DFT results

r2SCAN gives La2Y3Pt2 (C2/m) a magnetic moment of 1.17 μB/formula unit.
r2SCAN predicts that Cs3SI (Cmcm) has a magnetic moment of 0.00 μB/formula unit.
r2SCAN gives YMo2N5 (Pbam) a magnetic moment of 0.00 μB/formula unit.
r2SCAN predicts that BaRu2Sb2 (I4/mmm) has a magnetic moment of 0.00 μB/formula unit.
r2SCAN predicts that BiAuP2S6 (R3) has a magnetic moment of 0.00 μB/formula unit.
PBEsol predicts that FeNi2 (I41/amd) has a magnetic moment of 3.90 μB/formula unit.
r2SCAN gives SrMn2As2 (I4/mmm) a magnetic moment of 0.00 μB/formula unit.
r2SCAN gives PaUO5 (C2/c) a magnetic moment of 0.00 μB/formula unit.
r2SCAN+rVV10 predicts that YGeBi (Cmcm) has a magnetic moment of 0.00 μB/formula unit.
r2SCAN+rVV10 gives MnRu2Se5 (R3m) (remark: the magnetic order is undecided) a magnetic moment of 0.00 μB/formula unit.
WC predicts that LaCeBr6 (P-6) has a magnetic moment of 1.00 μB/formula unit.
PBE gives RuCo7 (Cmm2) (remark: doubtful; another spin order may be lower) a magnetic moment of 11.30 μB/formula unit.